Calculated properties

diamond cubic Si (Fd-3m), lithium at an interstitial site / DFT-HSE06 / trap level E_t − E_v (+/0) 1.12 eV / donor ionization energy (+/0) 0.03 eV [expt.: Si (Fd-3m): defect level below the conduction band 0.03381 eV (for Li, donor, interstitial), defect level below the conduction band 0.034 eV (for Li, donor, interstitial)]
HfZrCTe (P6_3mc) / DFT-r2SCAN / Hf 5d projected DOS at the Fermi level (states/eV per Hf atom) 0.29 / Zr 4d projected DOS at the Fermi level (states/eV per Zr atom) 0.36 / C 2p projected DOS at the Fermi level (states/eV per C atom) 0.039 / Te 5s projected DOS at the Fermi level (states/eV per Te atom) 0.006 / Te 5p projected DOS at the Fermi level (states/eV per Te atom) 0.044
Sr2FeSbO6 (P21/c) / r2SCAN+U / calculated electronic band gap 2.49 eV
CaAu8Al4 (I4/mmm) / DFT-r2SCAN (remark: metallic, and in good metals electrons carry most of the heat) / K/μ 3.73 / longitudinal sound velocity 3.49 km s⁻¹ / transverse speed of sound 1.55 km s⁻¹ / average elastic wave velocity v_m 1.75 km s⁻¹ / Debye temperature 200 K / theoretical minimum κ_L 0.54 W m-1 K-1
TmNi4In (F-43m) / DFT-r2SCAN (remark: metallic, and in good metals electrons carry most of the heat) / electronic thermal conductivity from the Wiedemann–Franz law at 300 K 31 W m-1 K-1 / K/μ 2.44 / longitudinal sound velocity 4.81 km s⁻¹ / transverse speed of sound 2.47 km s⁻¹ / average elastic wave velocity v_m 2.77 km s⁻¹ / Debye temperature 343 K / theoretical minimum κ_L 0.94 W m-1 K-1
MoAsO4 (Pna2_1) / r2SCAN+U / largest site-resolved magnetic moment 0.51 Bohr magnetons / volume magnetization μ_0M 0.00 T / min(E_non-FM) − E_FM -1 meV per magnetic atom
Mn2Pd9Ag (P4/mmm) / r2SCAN with spin–orbit coupling / anisotropy constant K -0.38 MJ/m³ / magnetic anisotropy energy (MAE) -0.22 meV per magnetic atom
Sr12Ag6Al (Im-3) / DFT-r2SCAN / g(E_F) 0.76 per eV per atom
HfMn12 (C2) / DFT-r2SCAN / EFG V_zz (Hf) 3.88 ×10²¹ V/m² / EFG asymmetry (Hf) 0.85 / modulus of the hafnium nuclear quadrupole coupling e²Qq/h 316 MHz / Hf NQR frequency ν_NQR (highest line) 62.5 MHz
Al3As2Sb (Pmn21), Si substituting for Al (next to 4 As), 1 in 12 / r2SCAN+D3(BJ) / calculated widest DOS gap near the Fermi level E_F 0.574 eV / calculated E_LUMO − E_HOMO 0.000 eV
VWCrMn (F-43m) / DFT-r2SCAN / bulk modulus K 195 GPa
Mg4ZnO5 (C2/m), valence-band holes / r2SCAN with spin–orbit coupling / thermopower at 900 K for a doping level of 1e+18 cm⁻³ 845 μV/K / thermopower at 900 K for a doping level of 1e+19 cm⁻³ 647 μV/K / thermopower at 900 K for a doping level of 1e+20 cm⁻³ 449 μV/K / thermopower at 900 K for a doping level of 1e+21 cm⁻³ 253 μV/K